{"formula": "Cr2(PO4)3", "sg": "R-3c, No. 167", "xc": "r2SCAN+U", "mean Bader basin volume (Cr) [Å³]": 6.5, "mean Bader basin volume (P) [Å³]": 2.8, "mean Bader basin volume (O) [Å³]": 15.6}
{"formula": "HP-clinoenstatite MgSiO3", "case": "H(i) center, at the chemical potential limit most favorable to the defect", "xc": "r2SCAN with HSE06 band edges", "remark": "further charges may be stable", "formation energy with Fermi level in mid gap [eV]": 1.23}